First-principles data

## monoclinic Ga₄Al₄NP₇ [Cm]
SevenNet-0 (machine-learned potential) results
volume of the unit cell: 630.8 Å³
number of atoms in the cell: 32